DFT results

Within r2SCAN meta-GGA, Ti₂FeH₂ [I4/mmm, No. 139] is found to have a unit cell volume of 93.60 Å³ and a number of atoms in the cell of 10.
Within MACE-MPA-0 (machine-learned potential), Co₂CuNi [Cmmm, No. 65] is found to have a unit cell volume (Z = 2) of 89.63 Å³ and a volume per atom of 11.20 Å³.